crystal  space group  method  result
CsLi<sub>2</sub>ScBr<sub>6</sub>  R-3, rhombohedral  PET-MAD-S 1.6 (machine-learned potential)  cell volume V (hexagonal axes) 1025 Å³; number of formula units Z 3
WMoN<sub>2</sub>  P-3m1, trigonal  SevenNet-l3i5 (machine-learned potential)  unit cell volume 41.19 Å³; number of formula units Z 1; volume per atom 10.30 Å³
Sc<sub>2</sub>MoO<sub>6</sub>  P4<sub>2</sub>/mnm, tetragonal  HSE06  cell volume V 208.6 Å³; number of atoms in the cell 18
K<sub>3</sub>Ag<sub>3</sub>Bi<sub>2</sub>  P-6m2, hexagonal  r²SCAN  unit-cell volume 253.4 Å³; number of atoms in the cell 8
Zr<sub>2</sub>HgAl  P4/mmm, tetragonal  r²SCAN  volume of the unit cell (Z = 1) 80.45 Å³
Cd7ZnS7Se  R3m  Stillinger-Weber (force field)  cell volume (hexagonal axes, 48 atoms) 1180 Å³; volume per atom 24.57 Å³
AlGa<sub>3</sub>N<sub>4</sub>  Cm, monoclinic  PET-MAD-S 1.6 (machine-learned potential)  cell volume 178.1 Å³; number of formula units Z 2; volume per atom 11.13 Å³
CaThAs<sub>2</sub>  R-3m, rhombohedral  r²SCAN+rVV10  unit cell volume (hexagonal axes, 12 atoms) 326.8 Å³